According to hybrid DFT (HSE06), CuIrSr<sub>2</sub>C (space group P4/mmm, No. 123) has a theoretical band gap of 0.00 eV.